Simulation summary

Q: What does r²SCAN give for Au3AsS3 [R3c]?
A: The acceptor ionisation energy in the hydrogen-like model is 179.6 meV, the orbit radius of an acceptor-bound hole in the hydrogenic model is 4.3 angstrom, the E_b (hydrogenic donor) is 60.5 meV, the hydrogenic donor radius is 12.8 angstrom and the static relative permittivity ε_r screening a point charge is 9.3.